Simulation summary

PET-OMAD-S (machine-learned potential) predicts that ordered Zr0.5Hf0.5C in P4/mmm has a third-law entropy at 298.15 K of 38.30 J/(mol K).